Computed values

Q: What does anisotropic Eliashberg theory in r²SCAN give for PdBe2 (space group P63/mmc) (spin-orbit: if heavy)?
A: The Tc (anisotropic Eliashberg, r2SCAN, any SOC correction included) is 0.3 K.